| formula | symmetry | method | result |
|---|---|---|---|
| LaPdAl | P-6m2 | PBEsol | lowest optical-branch frequency at the BZ center (negative for an imaginary mode) 98.50 cm^-1 |
| Th3P4-type Zr3N4 | - | Hartree-Fock | lowest optical-branch frequency at the BZ center (negative for an imaginary mode) 97.61 cm^-1 |
| NbMo3 | P42/mmc | PET-MAD-S 1.6 (machine-learned potential) | lowest optical-branch frequency at the BZ center (negative for an imaginary mode) 127.1 cm^-1 |
| BaGeF4 | Amm2 | PBEsol | lowest optical-branch frequency at the BZ center (negative for an imaginary mode) 72.60 cm^-1; mean clamped-ion dielectric constant 2.668; long-wavelength index of refraction (isotropic average) 1.633 |